{"formula": "AuPd3B", "sg": "C2/m, no. 12", "xc": "r2SCAN", "distance between the nearest palladium and boron atoms [Å]": 2.13, "distance between the nearest palladium and gold atoms [Å]": 2.80}
{"formula": "BeSiAs2", "sg": "Pna2_1, no. 33", "xc": "HISS", "compression modulus [GPa]": 89}
{"formula": "MoTa", "sg": "Imma, no. 74", "xc": "the Boltzmann equation for a metal (on r²SCAN's electron-phonon coupling, with PBEsol's spin-orbit correction)", "r2SCAN electron mean free path at room temperature, including any spin-orbit correction [nm]": 12.7, "electron-phonon resistivity ρe-ph at room temperature [micro-ohm cm]": 7.21, "electrical resistivity of a square nanowire 8 nm wide at room temperature (r2SCAN, with any SOC correction) [micro-ohm cm]": 14.1, "electron Drude lifetime τD at room temperature from r2SCAN, with spin–orbit correction if any [fs]": 16.0, "ratio of worst-direction to best-direction resistivity in r2SCAN, after any SOC correction": 1.58, "minimum over directions of the phonon-limited resistivity ρ at room temperature (r2SCAN, with SOC correction if any) [micro-ohm cm]": 5.91}
{"formula": "SnDyGe", "sg": "Cmcm, no. 63", "xc": "r2SCAN", "dNN(Ge–Ge) [Å]": 2.62, "dNN(Sn–Sn) [Å]": 2.93, "distance between the nearest dysprosium and germanium atoms [Å]": 3.02}
{"formula": "interface between Zn(0001) and LiTaO3(10−10) (lithium niobate type)", "xc": "r²SCAN+rVV10", "interface spacing [Å]": 2.52}
{"formula": "Al2Au2Eu", "sg": "P4/nmm, no. 129", "xc": "r2SCAN", "electric field gradient Vzz at Eu [×10²¹ V/m²]": 5.45, "ηQ(Eu)": 0.01, "magnitude of the Eu quadrupole coupling constant [MHz]": 119, "highest-frequency Eu NQR line [MHz]": 35.7}
{"formula": "ScZr3Pt2", "sg": "Pmc21", "xc": "r2SCAN", "⟨q_Bader⟩(Sc) [e]": 1.53, "⟨q_Bader⟩(Zr) [e]": 1.45, "⟨q_Bader⟩(Pt) [e]": -2.94}
{"formula": "PaMnSr2O6", "sg": "I4/mmm, no. 139", "xc": "r²SCAN+U", "distance between the nearest manganese and oxygen atoms [Å]": 1.92, "distance between the nearest protactinium and oxygen atoms [Å]": 2.11, "distance between the nearest strontium and oxygen atoms [Å]": 2.88}
{"formula": "Li2CeSnS4", "sg": "P2/m", "xc": "r2SCAN", "resistivity–mean free path product along the worst axis [×10⁻¹⁶ Ω m²]": 50.7, "current spin polarisation P [%]": -31}
{"formula": "In4Sr", "sg": "I4/mmm, no. 139", "case": "isolated Sn solute atom", "xc": "r2SCAN", "remark": "it replaces In", "E_sol at the solubility limit [eV]": 0.30, "volume change of the host lattice [Å³ per solute atom]": 5.7}
{"formula": "TiWPtAl3", "sg": "Amm2", "case": "-1% uniaxial strain along [010]", "xc": "r2SCAN", "remark": "without LO-TO splitting", "highest optical phonon frequency at Γ [cm-1]": 381}
{"formula": "1L-Sb2Te3 in contact with TaSe2", "xc": "r²SCAN+rVV10", "Wad (unrelaxed) [J/m²]": 0.296, "interface distance d [Å]": 3.39, "contact work function [eV]": 5.62, "E_vac(with sheet) − E_vac(without sheet) [eV]": -0.622}
{"formula": "Mg5CaP4", "sg": "P-3m1, no. 164", "xc": "r2SCAN", "Debye temperature from elastic wave velocities [K]": 480.8}
{"formula": "Li6NdB3O9", "sg": "P2_1/c, no. 14", "xc": "r2SCAN", "remark": "4f levels left out", "energy above the hull (EAH) [meV per atom]": 6, "crystallographic density Dx [g/cm^3]": 3.08}
{"formula": "Ga5Cu3La2", "sg": "P4mm, no. 99", "xc": "r2SCAN", "modulus of rigidity (G) [GPa]": 47, "modulus of elasticity in tension [GPa]": 120}
{"formula": "SnBa2S4", "sg": "P2_1/c, no. 14", "xc": "r²SCAN+rVV10", "compression modulus [GPa]": 38}
{"formula": "MgCoMnF6", "sg": "P-31c", "xc": "r²SCAN+U", "in-plane (ab) hole effective mass [m_e]": 11, "m*h,∥c [m_e]": 3.4}
{"formula": "PdHfMg", "sg": "P4/nmm, no. 129", "xc": "r²SCAN, from the Fermi surface", "mean plasma energy ħω_p [eV]": 5.12}
{"formula": "Y4GeSe2", "sg": "Cmcm, no. 63", "xc": "r²SCAN+rVV10", "Y 4d partial density of states at the Fermi level per eV per Y atom": 0.74, "Ge 4s partial density of states at the Fermi level per eV per Ge atom": 0.010, "Ge 4p partial density of states at the Fermi level per eV per Ge atom": 0.071, "Se 4p partial density of states at the Fermi level per eV per Se atom": 0.060}
{"formula": "SnSr2As2", "sg": "P4/mbm, no. 127", "xc": "r²SCAN+rVV10", "unscreened plasma energy of the conduction electrons [eV]": 3.40, "lowest plasmon frequency [eV]": 13.11, "percentage of solar radiation absorbed by an opaque slab [%]": 50, "width of the hyperbolic region [eV]": 0.00, "avg. Im ε_inter for λ from 800 to 2500 nm": 18}
{"formula": "Pb3Se2Te", "sg": "P2/m, no. 10", "xc": "r2SCAN", "Pb-site bond length averaged over the 6 nearest neighbours [Å]": 3.152}
{"formula": "amorphous Hf61La31Zr8 oxide", "xc": "r²SCAN+rVV10", "remark": "a learned potential made the glass", "optical dielectric constant": 4.31, "static dielectric constant (electronic + ionic)": 22.5}
{"formula": "BiPtNi", "sg": "P-3m1, no. 164", "xc": "r²SCAN+rVV10", "real dielectric function ε1(633 nm)": -4.4, "imaginary relative permittivity (2nk) at 633 nm": 21}
{"formula": "VMnBiO5 (113)", "sg": "P-1, no. 2", "case": "outermost layer Bi0.5O (out of VMnBiO5), subsurface a half-occupied layer of VMnBiO5, Bi0.5MnVO4 (out of VMnBiO5) and VMnBiO5", "xc": "r²SCAN+U", "directionally averaged tensile surface stress [N/m]": 0.6}
{"formula": "SrSiTeO6 (11-20)", "sg": "P312, no. 149", "case": "outermost layer O, subsurface O and O, from the bulk band edges", "xc": "r2SCAN", "E_vac − E_VBM [eV]": 8.00}
{"formula": "CuPd2V", "sg": "Fmmm, no. 69", "case": "point defect Nb_{V}, 1 in 8", "xc": "r²SCAN+rVV10", "electronic density of states near the Fermi level (within about 0.4 eV) [states/eV per atom]": 0.641, "spin polarisation near the Fermi level [%]": 9.53, "total spin magnetic moment of the cell [μB]": 1.121, "maximum site-projected spin moment [μB]": 1.956}
{"formula": "Al5Ag3", "sg": "P3m1, no. 156", "case": "point defect Zn_{Ag} (site 2 of 6), 16.7% Zn", "xc": "PBEsol", "electronic density of states near the Fermi level (within about 0.4 eV) [states/eV per atom]": 0.361}
{"formula": "Zn4KSb3", "sg": "P4/mmm, no. 123", "xc": "MACE-MPA-0 (machine-learned potential)", "frequency of the lowest Γ-point optical mode (negative values denote imaginary frequencies) [cm-1]": -31.32}
{"formula": "Rh2SrGe2", "sg": "I4/mmm, no. 139", "xc": "r2SCAN", "compression modulus [GPa]": 90}
{"formula": "PbBaSi2O6", "sg": "Cmcm, no. 63", "xc": "r2SCAN", "elastic modulus c11 [GPa]": 152, "elastic modulus c12 [GPa]": 23.1, "elastic modulus c13 [GPa]": 34.1, "elastic modulus c22 [GPa]": 120, "elastic modulus c23 [GPa]": 25.2, "elastic modulus c33 [GPa]": 188}
{"formula": "GaLa3OS5", "sg": "Pnma, no. 62", "xc": "r2SCAN", "mean on-site interatomic force constant (IFC) for La [N/m]": 129, "mean on-site interatomic force constant (IFC) for Ga [N/m]": 183, "mean on-site interatomic force constant (IFC) for O [N/m]": 110, "mean on-site interatomic force constant (IFC) for S [N/m]": 110}
{"formula": "ZnCu2SiSe2S2", "sg": "C2, no. 5", "case": "point defect V_{Si}", "xc": "HSE06", "double donor level (+/2+) above Ev [eV]": 0.38, "double donor level (+/2+) below Ec [eV]": 1.68, "transition level (-/+) above Ev [eV]": 0.59, "transition level (-/+) below Ec [eV]": 1.47, "transition level (4-/3-) above Ev [eV]": 1.92, "transition level (4-/3-) below Ec [eV]": 0.14}